Computed values

When MgCd3Se4 (space group P-43m) is calculated with DFT-LDA, the mixing enthalpy with respect to F-43m MgSe and F-43m CdSe is 1.829 meV/atom.